Within TM, the (10-11) surface of BaGa2Ge2 in P-3m1 (10.0 Å film) (remark: doubtful) is found to have a work function φ of 3.30 eV.